First-principles data

vdW-DF2 predicts that chalcopyrite CuGaS2 (I-42d) has a unit cell volume of 334.7 Å³ and a number of formula units Z of 4.
MACE-MPA-0 (machine-learned potential) gives tetragonal Al2 O6 Ti1 Y1 (No. 123) a conventional cell volume (Z = 1) of 99.38 Å³.
PBE+U predicts that tetragonal Cr2 La2 O7 Sr1 (No. 139) has a unit-cell volume (Z = 2) of 316.6 Å³.
r2SCAN predicts that Al3P2As (P3m1) has a unit cell volume of 127.8 Å³, a number of formula units Z of 1 and a volume per atom of 21.30 Å³.
r2SCAN gives tetragonal hafnium silicate (HfSiO4) (No. 125) a volume of the conventional unit cell of 115.3 Å³, a number of atoms in the cell of 12 and a volume per atom of 9.610 Å³.
LAK gives CaCu2GaSi (I4mm) a cell volume V of 174.1 Å³, a number of formula units Z of 2 and a volume per atom of 17.41 Å³.
r2SCAN+rVV10 gives monoclinic K3 S11 Ta2 (No. 15) a unit cell volume (Z = 8) of 3305 Å³.
r2SCAN gives Sn5Se5S (C2/m) a volume of the conventional unit cell (22 atoms) of 593.5 Å³.